DFT results

Q: What does HSE06 give for LuMg6NaS8 in P-3m1, no. 164?
A: The magnetic moment is 0.00 μB/formula unit.

Task: estimate the r²SCAN+rVV10 result for Mg4MnTe4S in I-4.
Answer: total spin moment per formula unit 0.00 μB